First-principles data

| Formula | Symmetry | Case | Method | Electron band mass [m_e] |
|---|---|---|---|---|
| monoclinic CaTlBr$_{3}$ | #11 | sheet, 1 monolayer | DFT-r2SCAN | 1.09 |
| monoclinic Ba$_{2}$LaNbO$_{6}$ | #14 | - | DFT-r2SCAN | 0.88 |